Compound  Theory  Remark  Result
amorphous thulium oxide gate dielectric on 4H-SiC  r2SCAN with hybrid band edges  a learned potential made the glass; 4f levels left out  valence-band offset ΔEv (hole barrier) 2.58 eV
amorphous zirconia with a crystalline Ta3Ru metal gate, with 7 interfacial O atoms per nm²  r2SCAN with HSE06 band edges  a learned potential made the glass; doubtful  EF − Ev at the interface 3.606 eV
amorphous Ti0.8Ba0.2O1.8 gate dielectric on gallium nitride  r2SCAN with hybrid band edges  a learned potential made the glass  valence-band offset ΔEv (hole barrier) 0.827 eV
hexagonal niobium nitride (10-11) on a hexagonal lead iodide (0001) [4H polytype] substrate  r2SCAN+rVV10 with HSE06 band edges  this method failed a lab check: a barrier's change between two metals on one substrate  EF − Ev at the interface 1.73 eV